DFT results

CaSc2TiO6 (R3), nitrogen substitutional on oxygen, Wyckoff 9b, (x, y, z) = (0.02, 0.33, 0.12) by r²SCAN with HSE06 band edges => number of unpaired electrons (q = +3) 0.00, number of unpaired electrons (q = +2) 1, number of unpaired electrons (q = +1) 0.00, number of unpaired electrons (q = 0) 1, number of unpaired electrons (q = -1) 0.00